Computed values

Compound  Space group  Functional  Colour CIELAB (L*)  Colour CIELAB (a*)  Colour CIELAB (b*)  Colour CIELAB (C*)
L10 CoNi  P4/mmm  DFT-r2SCAN  84  -1  -1  1
La2PdZn3Ge4  P-4m2, #115  DFT-r2SCAN  81  -1  1  2
PdAu4Zn  C2/m, #12  DFT-r2SCAN  80  3  7  8
Ca2Pd2Pt  C2/c, #15  DFT-r2SCAN  75  1  -1  1
Mg5PdAg4  P4/mmm, #123  DFT-r2SCAN  88  0.00  -2  2
Ca2Au5Ga3  P-4m2  DFT-r2SCAN  82  -6  5  8
SrLa4Te5  C2/m, #12  r²SCAN+rVV10  46  14  2  14
Sr3Zn2Ge3  Cmcm  DFT-r2SCAN  76  3  -6  6